DFT results

With DFT-r2SCAN, we obtain for Zn$_{4}$SeSPo$_{2}$ [I$\bar{4}$, tetragonal] a volume of the conventional unit cell (16 atoms) of 413.8 Å³. Calculations on Fe3Ag [Pm-3m] with PET-OMat-S (machine-learned potential) yield a cell volume (4 atoms) of 53.61 Å³ and a volume per atom of 13.40 Å³. Calculations on VFeAs2 [#26] with DFT-r2SCAN yield a cell volume V (8 atoms) of 124.0 Å³. With DFT (LDA), we obtain for NaGeSb [R3m, rhombohedral] a unit cell volume (hexagonal axes) of 239.7 Å³ and a number of atoms in the cell of 9. Calculations on SnBiCl$_{5}$ [P2$_{1}$/c, monoclinic] with r2SCAN+rVV10 yield a unit-cell volume (Z = 4) of 735.3 Å³. With r2SCAN+rVV10, we obtain for PdGeSb2S6 [C2/m] a unit cell volume (Z = 12) of 2821 Å³. With rVV10, we obtain for indium(II) sulfide [R$\bar{3}$m, rhombohedral] a unit-cell volume (hexagonal axes, Z = 6) of 329.4 Å³ and a volume per atom of 27.45 Å³. With DFT-PBEsol, we obtain for cubic GaV$_{4}$Se$_{8}$ a cell volume V of 1016 Å³, a number of formula units Z of 4 and a volume per atom of 19.55 Å³. With DFT-HSE06, we obtain for HfIn$_{2}$Cl$_{2}$Br$_{4}$ [C2/m, monoclinic] a unit cell volume of 602.8 Å³ and a number of atoms in the cell of 18. Calculations on Tb2Gd3Pt3 [P63/mcm] with PBE+U yield a volume of the unit cell (16 atoms) of 397.8 Å³. With DFT-PBEsol, we obtain for PdIr$_{2}$Y$_{4}$ [C2/m, monoclinic] a conventional cell volume (Z = 2) of 310.2 Å³. With DFT-HSE06, we obtain for Ga$_{4}$InAlP$_{4}$Sb$_{2}$ [C2, monoclinic] a unit-cell volume of 573.2 Å³ and a number of atoms in the cell of 24.